Simulation summary

amorphous Zr2Al2O7, interstitial N by HSE (remark: this method missed its lab check; a learned potential made the glass; only 2 of 6 sites gave a value) => standard deviation over sites of the vertical level above valence band (charge +1 to 0) 0.15 eV
a-Sc₂O₃, holes trapped by the film itself by HSE (remark: this method missed its lab check; a learned potential made the glass) => standard deviation over sites of the vertical level above valence band (charge +1 to 0) 0.29 eV
a-GeO₂, point defect Ni_Ge by HSE (remark: this method missed its lab check; a learned potential made the glass; often inside a band) => standard deviation over sites of the vertical level above valence band (charge 0 to +1) 0.10 eV, standard deviation over sites of the vertical level above valence band (charge -1 to -2) 0.19 eV
amorphous Ga2O3, Sb on Ga's site by HSE (remark: this method missed its lab check; a learned potential made the glass; only 3 of 6 sites gave a value) => standard deviation over sites of the vertical level above valence band (charge -1 to 0) 0.13 eV
a-SiN₁.₃₃₃, point defect W_Si by HSE (remark: this method missed its lab check in oxides; a learned potential made the glass; often inside a band) => standard deviation over sites of the vertical level above valence band (charge +1 to +2) 0.47 eV
amorphous MgAl2O4, interstitial N by HSE (remark: this method missed its lab check; a learned potential made the glass; often inside a band) => standard deviation over sites of the vertical level above valence band (charge 0 to -1) 0.50 eV, standard deviation over sites of the vertical level above valence band (charge -2 to -3) 0.34 eV
amorphous Al2O3, interstitial Pt by HSE (remark: this method missed its lab check; a learned potential made the glass) => standard deviation over sites of the vertical level above valence band (charge +3 to +2) 0.66 eV, standard deviation over sites of the vertical level above valence band (charge +2 to +1) 0.24 eV, standard deviation over sites of the vertical level above valence band (charge +1 to +2) 0.37 eV, standard deviation over sites of the vertical level above valence band (charge +1 to 0) 0.33 eV, standard deviation over sites of the vertical level above valence band (charge 0 to +1) 0.38 eV, standard deviation over sites of the vertical level above valence band (charge -1 to 0) 0.36 eV
amorphous Ta2O5, La on Ta's site by HSE (remark: this method missed its lab check; a learned potential made the glass) => standard deviation over sites of the vertical level above valence band (charge -1 to -2) 0.28 eV
a-ZrO₂, point defect Cd_Zr by HSE (remark: this method missed its lab check; a learned potential made the glass) => standard deviation over sites of the vertical level above valence band (charge -1 to -2) 0.19 eV, standard deviation over sites of the vertical level above valence band (charge -2 to -1) 0.09 eV